Calculated properties

1. lithium copper aluminum selenide (LiCuAl₂Se₄) in I4̄2m, #121: SCAN+rVV10 cell volume (16 atoms) 348.4 Å³
2. PdSeS in P2₁3, #198: PBE unit cell volume 228.6 Å³, number of formula units Z 4, volume per atom 19.05 Å³
3. rubidium potassium iron oxide (Rb₂K₄Fe₂O₅) in C2/m, #12: PBE+U unit cell volume (26 atoms) 561.6 Å³, volume per atom 21.60 Å³
4. K₄Cd₄As₂BiSb in I4mm, #107: HSE06 volume of the conventional unit cell 733.2 Å³, number of formula units Z 2
5. intermetallic TaRhCu₃Ni in R3m, #160: MACE-MPA-0 (machine-learned potential) unit cell volume (hexagonal axes, Z = 3) 228.3 Å³
6. Hf2MoFe in Fm-3m: LDA volume of the conventional unit cell (Z = 4) 252.8 Å³
7. intermetallic NbAg₄ in I4/m, #87: HISS conventional cell volume 174.3 Å³, number of formula units Z 2, volume per atom 17.43 Å³
8. WRu2 in Pnma: r2SCAN unit-cell volume (Z = 4) 171.5 Å³
9. simple cubic arsenic: vdW-DF2 unit cell volume 24.24 Å³, number of atoms in the cell 1, volume per atom 24.24 Å³
10. Li2CdGeSe3Te in Cm: r2SCAN unit-cell volume 416.8 Å³, number of atoms in the cell 16
11. intermetallic CeZnIn in P6₃/mmc, #194: SevenNet-0 (machine-learned potential) unit-cell volume (6 atoms) 140.7 Å³
12. ordered Ga₀.₂Al₀.₈As in Imm2, #44: PBE conventional cell volume 471.8 Å³, number of atoms in the cell 20
13. A15 Ta₃Si: HSE06 unit-cell volume (8 atoms) 132.9 Å³
14. tetragonal lanthanum oxychloride: LAK unit-cell volume (6 atoms) 121.2 Å³
15. Ta₃SCl₇ in Cm, #8: r2SCAN+rVV10 volume of the unit cell (Z = 2) 481.6 Å³, volume per atom 21.89 Å³
16. intermetallic Ag₅Cu₂ in C2/m, #12: r2SCAN unit cell volume (14 atoms) 220.8 Å³, volume per atom 15.77 Å³